First-principles data

| compound | symmetry | method | remark | result |
|---|---|---|---|---|
| Cd₂Sb₂Sr | P3̄m1, no. 164 | GGA-PBE | - | unit-cell volume 157.5 Å³; number of atoms in the cell 5 |
| C₄Hf₄NSc | I4/mmm, no. 139 | r²SCAN | - | unit cell volume (Z = 2) 246.0 Å³; volume per atom 12.30 Å³ |
| TiZnZr₂ | P4₂/mmc, no. 131 | PET-MAD-S 1.6 (machine-learned potential) | - | cell volume 154.0 Å³; number of atoms in the cell 8; volume per atom 19.26 Å³ |
| CdNa₂Te₂ | P3m1, no. 156 | r²SCAN | - | unit cell volume 153.7 Å³; number of atoms in the cell 5 |
| B₃Mo | R3̄m, no. 166 | SevenNet-l3i5 (machine-learned potential) | - | volume of the unit cell (hexagonal axes) 204.6 Å³; number of formula units Z 6 |
| NaAgC2 | P4/mmm | r²SCAN | - | volume of the unit cell 73.46 Å³; number of formula units Z 1; volume per atom 18.37 Å³ |
| BrCd₃I₂P | Pm, no. 6 | MS-PBEl | - | conventional cell volume 262.2 Å³; number of atoms in the cell 7 |
| AlCo₂Ti | P4/mmm, no. 123 | EAM (force field) | doubtful: it relaxed to a cell whose proportions differ from the given one's by over 8% | cell volume V (4 atoms) 55.49 Å³ |